DFT results

## LiVTe2 (P63/mmc), biaxially strained by -1% in the (0001) plane
HSE06 hybrid DFT results
volume: 20.8 Å³ per atom